Simulation summary

r²SCAN predicts that In5Pt (I4/mcm) has a first-neighbor distance r(Pt–In) of 2.76 Å.
r²SCAN predicts that GaNb3O24P6 (R3) has a first-neighbor distance r(P–O) of 1.49 Å, a first-neighbor distance r(Ga–O) of 1.94 Å and a first-neighbor distance r(Nb–O) of 1.94 Å.
r²SCAN gives LaCu2Ga2 (P4/nmm) a first-neighbor distance r(Cu–Ga) of 2.46 Å and a first-neighbor distance r(La–Cu) of 3.26 Å.
r²SCAN gives CIn2Nb2Ti4 (I4/mmm) a first-neighbor distance r(Nb–C) of 2.15 Å, a first-neighbor distance r(Ti–C) of 2.16 Å and a first-neighbor distance r(Ti–In) of 2.93 Å.
r²SCAN predicts that Bi2Pd5Sr (Immm) has a first-neighbor distance r(Pd–Bi) of 2.69 Å and a first-neighbor distance r(Sr–Pd) of 3.34 Å.
r²SCAN predicts that Cu3Sc (Pm-3n) has a minimum Cu–Cu interatomic distance of 2.40 Å and a first-neighbor distance r(Sc–Cu) of 2.68 Å.
r²SCAN predicts that Ag4GaLa (F-43m) has a minimum Ag–Ag interatomic distance of 2.78 Å, a first-neighbor distance r(Ag–Ga) of 3.27 Å and a first-neighbor distance r(La–Ag) of 3.28 Å.
r2SCAN+U gives CaMg6MnO8 (P4/mmm) a first-neighbor distance r(Mn–O) of 2.09 Å, a first-neighbor distance r(Mg–O) of 2.12 Å and a first-neighbor distance r(Ca–O) of 2.18 Å.
r²SCAN predicts that AuCo4Ti5 (P4/mmm) has a first-neighbor distance r(Ti–Co) of 2.56 Å and a first-neighbor distance r(Ti–Au) of 2.86 Å.
r2SCAN+rVV10 predicts that ordered TlI0.8Cl0.2 (I4) has a first-neighbor distance r(Tl–Cl) of 3.11 Å and a first-neighbor distance r(Tl–I) of 3.42 Å.
r²SCAN gives O7ReSm3 (Amm2) a first-neighbor distance r(Re–O) of 1.90 Å and a first-neighbor distance r(Sm–O) of 2.27 Å.
r²SCAN predicts that CrGaO6Pt (P42nm) has a first-neighbor distance r(Cr–O) of 1.89 Å, a first-neighbor distance r(Ga–O) of 1.95 Å and a first-neighbor distance r(Pt–O) of 1.95 Å.
r²SCAN gives Al6Am4O12Se (I-43m) a first-neighbor distance r(Al–O) of 1.75 Å, a first-neighbor distance r(Am–O) of 2.44 Å and a first-neighbor distance r(Am–Se) of 2.98 Å.
r²SCAN predicts that Li3O6SbZn2 (C2/m) has a first-neighbor distance r(Sb–O) of 1.99 Å, a first-neighbor distance r(Zn–O) of 2.11 Å and a first-neighbor distance r(Li–O) of 2.13 Å.
r2SCAN+rVV10 gives BaBr6CdHg (P312) a first-neighbor distance r(Cd–Br) of 2.77 Å, a first-neighbor distance r(Hg–Br) of 2.81 Å and a first-neighbor distance r(Ba–Br) of 3.21 Å.
r²SCAN predicts that Cu4Zn5Zr2 (Fmmm) has a first-neighbor distance r(Cu–Zn) of 2.42 Å, a minimum Zn–Zn interatomic distance of 2.42 Å and a first-neighbor distance r(Zr–Cu) of 2.84 Å.
r²SCAN gives Ca2O6SbTl3 (C2/m) a first-neighbor distance r(Sb–O) of 2.01 Å, a first-neighbor distance r(Ca–O) of 2.35 Å and a first-neighbor distance r(Tl–O) of 2.74 Å.
r2SCAN+U gives Tl2NiPtO6 (C2/m) a first-neighbor distance r(Pt–O) of 1.99 Å, a first-neighbor distance r(Ni–O) of 2.02 Å and a first-neighbor distance r(Tl–O) of 2.14 Å.
r2SCAN+rVV10 predicts that Sb2Zn3 (C2/m) has a minimum Zn–Zn interatomic distance of 2.54 Å and a first-neighbor distance r(Zn–Sb) of 2.57 Å.
r²SCAN predicts that Ce5Cu19P12 (P31m) has a first-neighbor distance r(Cu–P) of 2.24 Å and a first-neighbor distance r(Ce–P) of 2.91 Å.
r2SCAN+rVV10 gives KMgS3Sc (P21/m) a first-neighbor distance r(Mg–S) of 2.36 Å, a first-neighbor distance r(Sc–S) of 2.49 Å and a first-neighbor distance r(K–S) of 3.16 Å.
r²SCAN gives ordered LaMg1.5Zn0.5 (R-3m) a minimum Mg–Mg interatomic distance of 3.01 Å, a first-neighbor distance r(Mg–Zn) of 3.03 Å and a first-neighbor distance r(La–Mg) of 3.51 Å.
r²SCAN predicts that Ce3La2N6Pu (C2/m) has a first-neighbor distance r(Ce–N) of 2.47 Å, a first-neighbor distance r(Pu–N) of 2.51 Å and a first-neighbor distance r(La–N) of 2.64 Å.
r2SCAN+U gives F2Mn2O (C2/c) a first-neighbor distance r(Mn–O) of 2.00 Å and a first-neighbor distance r(Mn–F) of 2.12 Å.
r²SCAN predicts that Ni5Pt2Zn2 (P-1) has a first-neighbor distance r(Ni–Zn) of 2.50 Å, a first-neighbor distance r(Ni–Pt) of 2.52 Å and a minimum Ni–Ni interatomic distance of 2.53 Å.
r²SCAN gives Cu2Ni4Zn (C2/m) a minimum Cu–Cu interatomic distance of 2.48 Å, a minimum Ni–Ni interatomic distance of 2.48 Å and a first-neighbor distance r(Ni–Zn) of 2.48 Å.
r2SCAN+rVV10 predicts that K2S4Zr (Pbca) has a minimum S–S interatomic distance of 2.11 Å, a first-neighbor distance r(Zr–S) of 2.51 Å and a first-neighbor distance r(K–S) of 3.05 Å.
r²SCAN predicts that AcLiN4Th2 (Cmcm) has a first-neighbor distance r(Li–N) of 1.99 Å, a first-neighbor distance r(Th–N) of 2.43 Å and a first-neighbor distance r(Ac–N) of 2.63 Å.
r²SCAN predicts that ordered Ba0.5Ca0.5ScF5 (I4/mmm) has a first-neighbor distance r(Sc–F) of 2.03 Å, a first-neighbor distance r(Ca–F) of 2.27 Å and a first-neighbor distance r(Ba–F) of 2.66 Å.
r²SCAN predicts that Ca2In3 (Fdd2) has a minimum In–In interatomic distance of 2.96 Å and a first-neighbor distance r(Ca–In) of 3.24 Å.
r2SCAN+rVV10 gives BaRbS4V (P21/m) a first-neighbor distance r(V–S) of 2.13 Å, a first-neighbor distance r(Ba–S) of 3.13 Å and a first-neighbor distance r(Rb–S) of 3.41 Å.
r2SCAN+rVV10 gives Br8CeNa2Sr (P2/m) a first-neighbor distance r(Ce–Br) of 2.78 Å, a first-neighbor distance r(Na–Br) of 2.83 Å and a first-neighbor distance r(Sr–Br) of 2.92 Å.